DFT results

compound & space group & system & functional & remark & result \\
\hline
tuite (Ca3(PO4)2) & - & O self-interstitial (O_i), in the growth that favours it most & r2SCAN with HSE06 band edges & further charges may be stable & formation energy with Fermi level at valence band top (charge +1) 2.06 eV; formation energy with Fermi level at valence band top (charge 0) 3.41 eV; formation energy with Fermi level at valence band top (charge -1) 6.78 eV; formation energy with Fermi level at valence band top (charge -2) 9.63 eV \\
HfMnIr2 & Pmmm, No. 47 & - & DFT-r2SCAN & - & net magnetic moment 0.0 μB per atom \\
CrAsSe3 & Pnma, No. 62 & at 300 K & r2SCAN+rVV10 & - & cubic forces at classical thermal displacements percent of harmonic 17; four phonon percent of heat carrying phonons scattering 8; tunnelling percent of conductivity 3 \\
MoIr6Rh & P-6m2 & neutral N interstitial, 24-atom cell & DFT-HSE06 & - & density of states within about 0.4 eV of the Fermi level 0.698 states/eV per atom \\
AgInTe2 & I-42d & Te vacancy & DD-RSH-CAM & - & transition level above valence band (+2/0) 0.21 eV; transition level below conduction band (+2/0) 1.05 eV \\
non-crystalline As0.31Se0.69 & - & - & r2SCAN+D3 & a learned potential made the glass & formation energy -0.005 eV/atom \\
ordered CsCuClI0.5Br0.5 & Amm2, No. 38 & +3% uniaxial strain along [001] & DFT-r2SCAN & - & lowest optical phonon at the zone centre (negative if imaginary) 36.09 cm⁻¹ \\
C15H10N4O2 & P-1, No. 2 & - & DFT-HSE06 & - & calculated band gap 3.8 eV \\